{"formula": "MgGe₂O₅", "sg": "C2/c", "xc": "HSE06", "theoretical band gap [eV]": 4.43}